## Th₂CN (R3̄m)
GGA-PBE results
net moment: 0.00 μB per atom